DFT results

NH4SnI5 (P-42m) | DD-r²SCANH with spin-orbit coupling | excess of the least direct gap over the band gap by DD-r2SCANH 0.10 eV
TeCl4 (P41212) | DD-r²SCANH with spin-orbit coupling | excess of the least direct gap over the band gap by DD-r2SCANH 0.05 eV
ZnSc₂O₄ spinel | DD-r²SCANH with spin-orbit coupling | excess of the least direct gap over the band gap by DD-r2SCANH 0.00 eV
Sr₂GaTaO₆ (I4/m) | DD-r²SCANH with spin-orbit coupling | excess of the least direct gap over the band gap by DD-r2SCANH 0.00 eV
SrSO4·H2O (P32) | DD-r²SCANH with spin-orbit coupling | excess of the least direct gap over the band gap by DD-r2SCANH 0.02 eV
SiF₄ (I4̄3m) | DD-r²SCANH | excess of the least direct gap over the band gap by DD-r2SCANH 0.70 eV
NbO₂ (I4₁/a) | DD-r²SCANH with spin-orbit coupling | excess of the least direct gap over the band gap by DD-r2SCANH 0.29 eV
SrMgAsH (P3m1) | DD-r²SCANH with spin-orbit coupling | excess of the least direct gap over the band gap by DD-r2SCANH 0.78 eV
ordered Rb₀.₅K₀.₅TaO₃ (Cm) | DD-r²SCANH with spin-orbit coupling | excess of the least direct gap over the band gap by DD-r2SCANH 0.35 eV
LiLa₂SbO₆ (R3̄) | DD-r²SCANH with spin-orbit coupling | excess of the least direct gap over the band gap by DD-r2SCANH 0.25 eV
fluorite ThO₂ | DD-r²SCANH with spin-orbit coupling | excess of the least direct gap over the band gap by DD-r2SCANH 0.09 eV
akimotoite (MgSiO₃) (R3̄) | DD-r²SCANH | excess of the least direct gap over the band gap by DD-r2SCANH 0.10 eV
LaI₂Br (Cmcm) | DD-r²SCANH with spin-orbit coupling | excess of the least direct gap over the band gap by DD-r2SCANH 0.20 eV
KSr₃H₃I₄ (Pmm2) | DD-r²SCANH with spin-orbit coupling | excess of the least direct gap over the band gap by DD-r2SCANH 0.00 eV
PbLaO₂Cl (Cmcm) | DD-r²SCANH with spin-orbit coupling | excess of the least direct gap over the band gap by DD-r2SCANH 0.50 eV
cubic BaCl₂ (Fm3̄m) | DD-r²SCANH with spin-orbit coupling | excess of the least direct gap over the band gap by DD-r2SCANH 0.05 eV